We ran DFT (r2SCAN) on hexagonal LaPt3Ga2 in No. 191 and found that its ρ × λ (worst axis) is 25.5 ×10⁻¹⁶ Ω m².